First-principles data

[r²SCAN] Ru3Mo in P-6m2, single antimony impurity atom: enthalpy of solution of Sb = 0.18 eV, solution energy of Sb at the solubility limit = 0.59 eV, volume change per Sb solute atom = 5.9 Å3